Computed values

Formula & Space group & Case & Method & Result \\
\hline
delafossite CuInO$_{2}$ & - & - & DFT (r2SCAN) & average electron effective mass 0.49 m_e \\
AgAl5Se8 & F-43m & -3% biaxial strain in the (001) plane & PBE+D3 & computed bandgap energy 0.85 eV \\